crystal	space group	system	functional	volume [A^3/atom]
RuPtO4	Cmmm, orthorhombic	-2.4% biaxial strain in the (001) plane	MS1	10
ScTi3Mn4	Im-3m, cubic	-	DFT (r2SCAN)	16
SrLu2NiO5	Pnma, orthorhombic	-	DFT (r2SCAN)	13
YSc6Te8	Fm-3m, cubic	-	r2SCAN+rVV10	27